First-principles data

Formula; Symmetry; Functional; Cell volume V [Å³]; Number of atoms in the cell; Volume per atom [Å³]
C11H9BrN4S; Pc; r2SCAN+rVV10; 556.9; 52; 10.71